DFT (LDA) predicts that Bi2Te3 (bismuth telluride) [No. 15] has a unit-cell volume (Z = 4) of 662.8 Å³.

rigid-ion Morse (force field) predicts that ordered Mg0.25Zn0.75O [No. 121] has a unit-cell volume of 188.3 Å³, a number of atoms in the cell of 16 and a volume per atom of 11.77 Å³.

DFT-HSE06 predicts that ordered Ti0.25Hf0.75B [No. 25] has a unit-cell volume of 98.83 Å³ and a number of atoms in the cell of 8.

DFT-PBEsol predicts that Pd4Au3 [Immm] has a unit-cell volume (Z = 2) of 217.8 Å³.

DFT-r2SCAN predicts that CsRb2TlCl4 [P2/m] has a unit-cell volume of 296.5 Å³ and a number of atoms in the cell of 8.

DFT-r2SCAN predicts that CsPbIF2 [No. 123] has a unit-cell volume of 162.8 Å³ and a number of formula units Z of 1.

DFT-PBEsol gives CsGeBiI6 [No. 163] a unit-cell volume of 884.0 Å³ and a number of formula units Z of 2.

DFT-r2SCAN gives Ba4Se2STe [No. 47] a unit-cell volume of 301.0 Å³, a number of formula units Z of 1 and a volume per atom of 37.62 Å³.

BLYP gives ScPdLiAl [No. 119] a unit-cell volume (Z = 2) of 134.2 Å³.

r2SCAN+rVV10 gives TlSn2Se3 [No. 71] a unit-cell volume (Z = 2) of 322.6 Å³.

r2SCAN+D4 predicts that (BF3)(CF4)2(SeF4) [No. 1] has a unit-cell volume of 270.2 Å³, a number of formula units Z of 1 and a volume per atom of 14.22 Å³.

PET-OMAD-S (machine-learned potential) gives Sn5C3Ge2 [P3m1] a unit-cell volume of 202.5 Å³, a number of formula units Z of 1 and a volume per atom of 20.25 Å³.

SevenNet-0 (machine-learned potential) gives K2NbBr2I4 [I4/mmm] (remark: doubtful: it relaxed to a cell whose proportions differ from the given one's by over 8%) a unit-cell volume of 726.8 Å³ and a number of atoms in the cell of 18.

DFT-r2SCAN predicts that KAgSnF6 [P312] has a unit-cell volume (9 atoms) of 162.5 Å³.

DFT (LDA) predicts that Pb2Ca2SbBiS [No. 107] has a unit-cell volume (14 atoms) of 419.4 Å³ and a volume per atom of 29.96 Å³.

DFT-r2SCAN predicts that Ca2AlCrO5 [No. 46] has a unit-cell volume of 422.6 Å³ and a number of formula units Z of 4.